Computed values

Compound & Space group & System & Method & Result \\
\hline
Rb2Th(SH)2S2 & C2/m & - & r2SCAN+rVV10 & formation energy from the elements -1.32 eV/atom \\
ZnC4H4SeS3 & No. 1 & - & PBEsol & K0 18 GPa \\
La2Cu2Si & Cmmm & - & r²SCAN & average Bader volume of La 22.5 Å³; average Bader volume of Cu 19.1 Å³; average Bader volume of Si 27.1 Å³ \\
YbSn & No. 123 & - & r²SCAN & principal component of the electric field gradient at the tin site -21.8 ×10²¹ V/m²; (Vxx − Vyy)/Vzz at the Sn site 0.00 \\
Gd3AuO6 & No. 2 & - & r²SCAN & largest magnetic moment from the spin density integrated over an atomic sphere 6.86 μB \\
TiNb4 & No. 12 & - & PBEsol & electronic DOS in a window of about ±0.2 eV centered on the Fermi energy 1.466 states/eV per atom; isotropic shear modulus μ (Hill approximation) 37.53 GPa; Young's modulus E in the Hill approximation 104.8 GPa; Voigt-Reuss-Hill Poisson ratio ν_VRH 0.396; aggregate compressional wave velocity VP 5.207 km/s; speed of sound (shear waves, polycrystal) 2.158 km/s \\
rhombohedral YOF & No. 166 & holes & HSE06 + spin-orbit coupling & Seebeck coefficient at 900 K and a carrier concentration of 1e+18 cm⁻³ 819 μV K⁻¹; Seebeck coefficient at 900 K and a carrier concentration of 1e+19 cm⁻³ 620 μV K⁻¹; Seebeck coefficient at 900 K and a carrier concentration of 1e+20 cm⁻³ 422 μV K⁻¹; Seebeck coefficient at 900 K and a carrier concentration of 1e+21 cm⁻³ 225 μV K⁻¹ \\
Ba2ZnGe & No. 11 & - & r²SCAN & principal component of the electric field gradient at the zinc site 11.6 ×10²¹ V/m²; (Vxx − Vyy)/Vzz at the Zn site 0.12; magnitude of e²qQ/h at the Zn site 34.1 MHz; highest NQR transition frequency for Zn 10.2 MHz; principal component of the electric field gradient at the germanium site -4.04 ×10²¹ V/m²; (Vxx − Vyy)/Vzz at the Ge site 0.03 \\
Hg2MoF5 & No. 12 & - & HSE06 & calculated E_gap 0.00 eV \\
ZrP2S8 & P-4n2 & - & r2SCAN+rVV10 shifted to the HSE06 gap & n(0) 2.32; electronic dielectric constant 5.39; n at 589 nm 2.46; Δn (long-wavelength limit) 0.109; Δn at 589 nm 0.135; direct absorption edge (α = 1 μm⁻¹) 2.68 eV \\
CrTiSi3C5 & No. 156 & +1% biaxial strain in the (0001) plane & CHGNet 0.3.0 (machine-learned potential) & lowest Γ-point phonon frequency excluding acoustic modes (imaginary reported as negative) 30.08 cm⁻¹ \\
Sr11Cd6Sb12 & No. 12 & - & r2SCAN+rVV10 & mean Bader charge on strontium atoms 1.41 e; mean Bader charge on cadmium atoms 0.11 e; mean Bader charge on antimony atoms -1.35 e \\